Computed values

rhombohedral FeCo4Al3 (R-3m) / DFT-r2SCAN / bulk modulus: 188 GPa
trigonal IrCu2Zn6 (P-3m1) / DFT-r2SCAN / bulk modulus: 129 GPa
monoclinic Zr3CoGa3 (C2/m) / DFT-r2SCAN / bulk modulus: 122 GPa
CsH3Cu2S2O10 (C2/m) / DFT-r2SCAN / bulk modulus: 26 GPa
cubic Dy3Ni6Al2 (Im-3m) / DFT-r2SCAN / bulk modulus: 110 GPa
tetragonal LaAgAl3 (I4mm) / DFT-r2SCAN / bulk modulus: 82 GPa
MnOs (Pmma) / DFT-r2SCAN / bulk modulus: 208 GPa
monoclinic C4H10CdCl4F6N2 (C2/c) / r2SCAN+rVV10 / bulk modulus: 16 GPa
triclinic HgC12N6H8Cl2 (P-1) / r2SCAN+rVV10 / bulk modulus: 14 GPa
orthorhombic KGdCuO3 (Immm) / r2SCAN+U / bulk modulus: 91 GPa
tetragonal Pd5Sn2 (P4/mmm) / MACE-MPA-0 (machine-learned potential) / bulk modulus: 123 GPa
orthorhombic NbVPd4 (Pmmm) / DFT-r2SCAN / bulk modulus: 192 GPa
cubic Y4IrAg (F-43m) / DFT-r2SCAN / bulk modulus: 64 GPa
rhombohedral Sc2Pd4ZnSn (R-3m) / DFT-r2SCAN / bulk modulus: 136 GPa
SrMn3(PO4)3 (Imma) / r2SCAN+U / bulk modulus: 106 GPa
tetragonal HgInGaS4 (I-4), 1/1 superlattice / PET-OMat-S (machine-learned potential) / bulk modulus: 32 GPa
hexagonal KGd2H2S2 (P63/mmc) / DFT-r2SCAN / bulk modulus: 53 GPa
cubic Au2MnAl (Fm-3m) / DFT-r2SCAN / bulk modulus: 134 GPa
monoclinic La6Ir2O (P21/c) / DFT-r2SCAN / bulk modulus: 54 GPa
rhombohedral Zr2Te3 (R-3) / DFT-r2SCAN / bulk modulus: 54 GPa
tetragonal LaZnPO (P4/nmm) / DFT-r2SCAN / bulk modulus: 80 GPa
rhombohedral Ta2Cu2C (R-3m) / SevenNet-l3i5 (machine-learned potential) / bulk modulus: 185 GPa
AlTaO4 (I41/a) / DFT-r2SCAN / bulk modulus: 258 GPa
orthorhombic DyCoC2 (Amm2) / DFT-r2SCAN / bulk modulus: 184 GPa
Y8GaAs3Se4 (R-3m) / DFT-r2SCAN / bulk modulus: 76 GPa
monoclinic V9Mo2 (C2/m) / DFT-r2SCAN / bulk modulus: 196 GPa
rhombohedral Sc2BiSe (R-3m) / DFT-r2SCAN / bulk modulus: 74 GPa
tetragonal In2CS (I-42d) / PBEsol+D3 / bulk modulus: 85 GPa
monoclinic Zr2S3 (P21/m) / DFT-r2SCAN / bulk modulus: 64 GPa
GaCr4Te8 (F-43m) / r2SCAN+rVV10 / bulk modulus: 43 GPa
orthorhombic NbWMo2Si2Ge6 (Imm2) / SevenNet-l3i5 (machine-learned potential) / bulk modulus: 166 GPa
W4MoCr (P4/mmm) / DFT-r2SCAN / bulk modulus: 302 GPa